Simulation summary

| Formula | Symmetry | Case | Theory | Remark | Result |
|---|---|---|---|---|---|
| KEr(SO4)2 | P21/c | (010) surface, ending in O over K, from the bulk band edges | r2SCAN | 4f levels left out | surface electron affinity χ 0.35 eV |
| Ta3B2 | P4/mbm | - | r2SCAN-L | - | density of states N(E) averaged over approximately EF ± 0.2 eV 0.252 states/eV per atom |
| orthorhombic CaMg7Zn5 | Imm2 | - | r2SCAN | - | shear modulus 34.5 GPa; Young's modulus (Y) 84.4 GPa; transverse contraction ratio 0.22; density 3.54 g/cm³; K 51.1 GPa; universal anisotropic index 0.07 |
| monoclinic yttrium oxyhydroxide | - | - | r2SCAN | - | principal component of the electric field gradient at the yttrium site -1.99 ×10²¹ V/m²; ηQ(Y) 0.14; principal component of the electric field gradient at the hydrogen site 4.51 ×10²¹ V/m²; ηQ(H) 0.00; H NQCC (absolute value) 0.312 MHz; frequency of the uppermost H NQR line 0.234 MHz |